DFT-HSE06 run on Sn2Pb2SSe2Te (Pmm2) finished: volume of the unit cell = 238.5 Å³, number of atoms in the cell = 8, volume per atom = 29.81 Å³
mBEEF run on U4ReOsAl6 (P-3m1) (remark: doubtful) finished: cell volume (Z = 1) = 210.4 Å³
DFT-r2SCAN run on Ba2Ir5Ga2 (R-3m) finished: unit-cell volume (hexagonal axes) = 1023 Å³, number of formula units Z = 6
DFT-r2SCAN run on ScZr8Co9Ni3Sn9 (P31m) finished: volume of the unit cell (30 atoms) = 525.9 Å³
PET-OMat-S+D3(BJ) (machine-learned potential) run on La3LuN4 (Pm-3m) finished: volume of the conventional unit cell = 136.7 Å³, number of atoms in the cell = 8, volume per atom = 17.09 Å³
DFT-r2SCAN run on Ta3GeB2 (P63/mmc) finished: cell volume V (12 atoms) = 165.6 Å³
DFT-PBE run on Ba2Cr4SiAs3 (P4mm) finished: conventional cell volume (10 atoms) = 215.8 Å³, volume per atom = 21.58 Å³
DFT-r2SCAN run on Fe5Sn2B (I4/mcm) finished: unit cell volume = 439.7 Å³, number of formula units Z = 4
PET-OMAD-S (machine-learned potential) run on CuAu-ordered GaInSb2 (P-4m2) finished: unit cell volume = 126.0 Å³, number of formula units Z = 1
r2SCAN+D3 run on LiNbO3-type LiTaO3 finished: conventional cell volume (hexagonal axes, Z = 6) = 311.7 Å³
DFT-r2SCAN run on CoPt6Zn5 (Immm) finished: unit cell volume (24 atoms) = 337.9 Å³
EAM (force field) run on Cu (Fm-3m) finished: volume of the unit cell = 47.24 Å³, number of atoms in the cell = 4
r2SCAN+U run on Ce2Ti3O9 (P4/mmm) finished: conventional cell volume = 175.4 Å³, number of formula units Z = 1
DFT-r2SCAN run on MgO (P3m1) finished: cell volume (10 atoms) = 118.7 Å³
optB86b-vdW run on BeCu2SnTe4 (I-4) finished: unit-cell volume = 434.9 Å³, number of atoms in the cell = 16
DFT-PBE run on Li2In2TaNb3N8 (C222) finished: unit cell volume = 353.7 Å³, number of formula units Z = 2
PET-OMAD-S (machine-learned potential) run on NbRu2Al (P4/mmm) finished: unit-cell volume (Z = 1) = 57.40 Å³, volume per atom = 14.35 Å³
DFT-PBEsol run on CdAuSn (F-43m) finished: cell volume V (Z = 4) = 275.6 Å³
MACE-MPA-0 (machine-learned potential) run on MgCN2 (R-3m) finished: unit cell volume (hexagonal axes) = 138.2 Å³, number of formula units Z = 3
PET-OMat-S (machine-learned potential) run on In2Si2O7 (Fd-3m) finished: unit cell volume (88 atoms) = 869.4 Å³
SevenNet-0 (machine-learned potential) run on B4AlNAs4 (R3m) finished: conventional cell volume (hexagonal axes, 30 atoms) = 400.6 Å³
LAK run on Mg3PbS4 (Pm-3m) finished: cell volume V (8 atoms) = 167.6 Å³
SevenNet-l3i5 (machine-learned potential) run on ZrTiO4 (C2/m) finished: unit-cell volume (24 atoms) = 318.7 Å³
r2SCAN+rVV10 run on CuTaO3 (R-3c) finished: unit cell volume (hexagonal axes, Z = 6) = 327.6 Å³